## CaCoNiSi2 (space group Imma)
LDA results
remark: doubtful: it includes the strain energy of another functional's geometry
energy relative to the I-4m2 order: -9.677 meV/atom